Computed values

formula; space group; case; theory; remark; orientationally averaged effective hole mass (harmonic average) [mₑ]
SnMgGeO3; Cm, #8; -; LDA; -; 1.345
SnTlAgF6; P312, #149; -; optB88-vdW; doubtful; 6.772
NaBrF2; R-3m; at 15 GPa; HSE06; doubtful; 0.777
Ba4Ge2N4Br2ICl; P1, #1; -; r2SCAN; doubtful; 2.883